Q: What does HSE06 hybrid DFT give for GaGeO3 (P-31m)?
A: The complexity factor of the electrons in HSE06 is 1, the electron mass in HSE06, in the lightest direction is 0.25 mₑ, the electron mass in HSE06, in the heaviest direction is 0.34 mₑ, the assured complexity factor of the electrons in HSE06 is 1, the assured density-of-states mass of the electrons in HSE06 is 0.30 mₑ and the least vertical distance from the electrons' band to the next, near its edge, in HSE06, up to 5 eV is 3.20 eV.